formula	symmetry	functional	result
La6SnS5	C2/m	r2SCAN+rVV10	total DOS at the Fermi energy calculated with SOC 0.43 per eV per atom
BaCeAgSeS2	Cmcm	r2SCAN+rVV10	number of 4d electrons per silver atom in filled states 9.7; Ag 4d-band center vs. VBM (occupied states) -4.97 eV; number of 5p electrons per barium atom in filled states 6.0; Ba 5p-band center vs. VBM (occupied states) -13.82 eV; number of 5d electrons per cerium atom in filled states 1.8; number of 4f electrons per cerium atom in filled states 1.3
La$_{2}$TiO$_{5}$	Cmc2$_{1}$, No. 36	HSE06	calculated smallest direct band-gap energy E$_{g}$,dir 4.79 eV; calculated fundamental gap including spin–orbit effects 4.68 eV
GeSi$_{2}$P$_{4}$	P-42m, No. 111	r²SCAN	optical dielectric constant (real part, 633 nm) 15; optical dielectric constant (imaginary part, 633 nm) 4.0
Cu$_{2}$P$_{8}$Se$_{3}$I$_{2}$	Pbcm, No. 57	r2SCAN+rVV10 shifted to the HSE06 gap	refractive index for 589 nm light polarised parallel to the a-axis 2.93; RI at 589 nm (along b) 2.83; RI at 589 nm (along c) 2.97
γ-SeO2	Pmc21	r2SCAN+rVV10 and r2SCAN	Fröhlich α (holes) 4.19; hole-polaron binding energy E$_{b}$ 271 meV; effective LO phonon energy ħω_LO 60 meV
MgAl$_{2}$Se$_{2}$S$_{2}$	C2, No. 5	r²SCAN	isotropic shear modulus μ (Hill approximation) 22.42 GPa; E$_{Hill}$ 57.68 GPa; Poisson's ratio (Hill) 0.286; longitudinal sound speed in the polycrystalline material 4.967 km/s; v$_{t}$ (polycrystal) 2.718 km/s
ZnAl$_{2}$Te$_{2}$Se$_{2}$	C2, No. 5	r2SCAN+rVV10	incompressibility 42 GPa